Calculated properties

| crystal | symmetry | functional | result |
|---|---|---|---|
| Na5H29I2O24 | P-1 | r²SCAN+rVV10 | elastic modulus c<sub>11</sub> 28.7 GPa; elastic modulus c<sub>12</sub> 24.8 GPa; elastic modulus c<sub>13</sub> 15.0 GPa; elastic modulus c<sub>22</sub> 52.7 GPa; elastic modulus c<sub>23</sub> 19.8 GPa; elastic modulus c<sub>33</sub> 34.8 GPa |
| tellurium(VI) oxide | P6<sub>3</sub>22, hexagonal | r2SCAN | elastic modulus c<sub>11</sub> 264 GPa; elastic modulus c<sub>12</sub> 86.9 GPa; elastic modulus c<sub>13</sub> 104 GPa; elastic modulus c<sub>33</sub> 349 GPa; elastic modulus c<sub>44</sub> 166 GPa |
| SrIrZn2 | Cmcm | r2SCAN | elastic modulus c<sub>44</sub> 15.2 GPa; elastic modulus c<sub>55</sub> 38.9 GPa; elastic modulus c<sub>66</sub> 17.5 GPa |
| W2Te3Se | Pm | r²SCAN+rVV10 | elastic modulus c<sub>44</sub> 8.0 GPa; elastic modulus c<sub>55</sub> 8.4 GPa; elastic modulus c<sub>66</sub> 61.8 GPa; elastic modulus c<sub>15</sub> 3.0 GPa; elastic modulus c<sub>25</sub> -3.6 GPa; elastic modulus c<sub>35</sub> 0.0 GPa |
| Fe<sub>2</sub>Pd<sub>8</sub>Au | C2/m, monoclinic | r2SCAN | elastic modulus c<sub>44</sub> 80.2 GPa; elastic modulus c<sub>55</sub> 39.9 GPa; elastic modulus c<sub>66</sub> 81.7 GPa; elastic modulus c<sub>15</sub> -15.8 GPa; elastic modulus c<sub>25</sub> 4.7 GPa; elastic modulus c<sub>35</sub> 15.7 GPa |
| Ag3PSe4 | Pmn21 | r2SCAN | elastic modulus c<sub>44</sub> 12.2 GPa; elastic modulus c<sub>55</sub> 10.8 GPa; elastic modulus c<sub>66</sub> 9.0 GPa |
| AgCdO<sub>2</sub> | C2/m, monoclinic | r2SCAN | elastic modulus c<sub>46</sub> 7.5 GPa |
| Ba11Os4O24 | I41/a | r2SCAN | elastic modulus c<sub>11</sub> 150 GPa; elastic modulus c<sub>12</sub> 70.7 GPa; elastic modulus c<sub>13</sub> 64.2 GPa; elastic modulus c<sub>33</sub> 135 GPa; elastic modulus c<sub>44</sub> 37.5 GPa; elastic modulus c<sub>66</sub> 35.8 GPa |
| Ba<sub>3</sub>In<sub>2</sub> | C2/c, monoclinic | r2SCAN | elastic modulus c<sub>46</sub> 0.4 GPa |
| Sr3In4Al2 | C2/m | r2SCAN | elastic modulus c<sub>11</sub> 73.7 GPa; elastic modulus c<sub>12</sub> 26.6 GPa; elastic modulus c<sub>13</sub> 13.9 GPa; elastic modulus c<sub>22</sub> 91.5 GPa; elastic modulus c<sub>23</sub> 24.9 GPa; elastic modulus c<sub>33</sub> 72.1 GPa |
| Ga<sub>3</sub>AlO<sub>6</sub> | P-1, triclinic | r2SCAN | elastic modulus c<sub>45</sub> -0.2 GPa; elastic modulus c<sub>46</sub> 0.3 GPa; elastic modulus c<sub>56</sub> -23.4 GPa |
| cristobalite-type boron arsenate | - | r2SCAN | elastic modulus c<sub>16</sub> 0.1 GPa |
| C<sub>8</sub>H<sub>18</sub>N<sub>3</sub>S<sub>3</sub>V | P2<sub>1</sub>, monoclinic | r²SCAN+rVV10 | elastic modulus c<sub>44</sub> 6.9 GPa; elastic modulus c<sub>55</sub> 13.5 GPa; elastic modulus c<sub>66</sub> 2.6 GPa; elastic modulus c<sub>15</sub> 0.8 GPa; elastic modulus c<sub>25</sub> 0.1 GPa; elastic modulus c<sub>35</sub> 3.6 GPa |
| SrGeSe<sub>2</sub> | Pmc2<sub>1</sub>, orthorhombic | r²SCAN+rVV10 and r²SCAN | elastic modulus c<sub>11</sub> 75.8 GPa; elastic modulus c<sub>12</sub> 36.3 GPa; elastic modulus c<sub>13</sub> 21.7 GPa; elastic modulus c<sub>22</sub> 71.5 GPa; elastic modulus c<sub>23</sub> 21.0 GPa; elastic modulus c<sub>33</sub> 85.2 GPa |
| MnSb<sub>2</sub>N<sub>4</sub>H<sub>8</sub>S<sub>4</sub> | C2/c, monoclinic | r²SCAN+rVV10 | elastic modulus c<sub>11</sub> 70.2 GPa; elastic modulus c<sub>12</sub> 23.9 GPa; elastic modulus c<sub>13</sub> 22.1 GPa; elastic modulus c<sub>22</sub> 45.9 GPa; elastic modulus c<sub>23</sub> 17.0 GPa; elastic modulus c<sub>33</sub> 45.3 GPa |
| SrCaGaSi | Amm2, orthorhombic | r2SCAN | elastic modulus c<sub>11</sub> 106 GPa; elastic modulus c<sub>12</sub> 20.4 GPa; elastic modulus c<sub>13</sub> 21.0 GPa; elastic modulus c<sub>22</sub> 82.9 GPa; elastic modulus c<sub>23</sub> 25.6 GPa; elastic modulus c<sub>33</sub> 67.4 GPa |